DFT results

* Cu2HgGeSe2Te2 (Fmm2, No. 42): optB86b-vdW (remark: doubtful: it includes the strain energy of another functional's geometry) formation energy from the elements -0.12 eV per atom
* C36H30Se6 (P-1, No. 2): rVV10 formation energy from the elements 0.01 eV per atom